| Formula | Symmetry | System | Functional | Result |
|---|---|---|---|---|
| CaIr<sub>2</sub>SiPb | I4mm, no. 107 | - | hybrid DFT (HSE06) | lowest zone-center optical phonon frequency (negative if imaginary) 100.9 cm-1 |
| B<sub>3</sub>N<sub>2</sub>P | I-4m2, no. 119 | - | GFN1-xTB (tight binding) | lowest zone-center optical phonon frequency (negative if imaginary) 328.3 cm-1 |
| Fe<sub>4</sub>Al<sub>3</sub> | I4/mmm, no. 139 | [001] axis strained by +4.5%, remaining dimensions unchanged | MEAM (force field) | lowest zone-center optical phonon frequency (negative if imaginary) 95.69 cm-1 |
| Mo<sub>2</sub>Zn<sub>2</sub>C | P6<sub>3</sub>/mmc, no. 194 | - | DFT-PBEsol | lowest zone-center optical phonon frequency (negative if imaginary) -42.93 cm-1 |
| MnFe2Si | Fm-3m | +1.5% uniaxial strain along [001], other dimensions held | DFT-PBEsol | lowest zone-center optical phonon frequency (negative if imaginary) 241.3 cm-1 |
| GaGeP | P3m1 | +3% shear strain between [0001] and [11-20] | DFT-PBEsol | lowest zone-center optical phonon frequency (negative if imaginary) 59.90 cm-1 |
| RbNaAg2Se2 | P-3m1 | - | PET-OMAD-S (machine-learned potential) | lowest zone-center optical phonon frequency (negative if imaginary) 46.62 cm-1 |
| CaPdBi<sub>2</sub>O<sub>6</sub> | R3, no. 146 | - | DFT (r2SCAN) | lowest zone-center optical phonon frequency (negative if imaginary) 65.81 cm-1; average ε<sub>∞</sub> 6.755; static refractive index n(0) averaged over directions 2.599 |
| BaSrZnAs<sub>2</sub> | Cmc2<sub>1</sub>, no. 36 | - | DFT-PBEsol | lowest zone-center optical phonon frequency (negative if imaginary) 59.45 cm-1 |
| full-Heusler FeCo<sub>2</sub>Sn | - | - | DFT (LDA) | lowest zone-center optical phonon frequency (negative if imaginary) 178.0 cm-1 |
| RhSn<sub>2</sub> | Fm-3m, no. 225 | - | hybrid DFT (HSE06) | lowest zone-center optical phonon frequency (negative if imaginary) 142.9 cm-1 |
| Mg<sub>2</sub>Al<sub>2</sub>S<sub>3</sub>Te<sub>2</sub> | P-3m1, no. 164 | P = 1.5 GPa | rVV10 | lowest zone-center optical phonon frequency (negative if imaginary) 34.86 cm-1 |
| ordered Mg<sub>0.5</sub>Cd<sub>0.5</sub>O | I-42d, no. 122 | - | DFT (r2SCAN) | lowest zone-center optical phonon frequency (negative if imaginary) 101.9 cm-1; average ε<sub>∞</sub> 3.876; static refractive index n(0) averaged over directions 1.969 |
| ordered Sr<sub>0.75</sub>Ca<sub>1.25</sub>As | C2, no. 5 | applied [010]–[001] shear of +2.25% | DFT (r2SCAN) | lowest zone-center optical phonon frequency (negative if imaginary) 36.61 cm-1 |
| In<sub>2</sub>Sb | P6<sub>3</sub>/mmc, no. 194 | cell parameters taken from In<sub>2</sub>Bi | DFT (r2SCAN) | lowest zone-center optical phonon frequency (negative if imaginary) -55.12 cm-1 |
| LiYPdSi | F-43m, no. 216 | - | hybrid DFT (HSE06) | lowest zone-center optical phonon frequency (negative if imaginary) 155.2 cm-1 |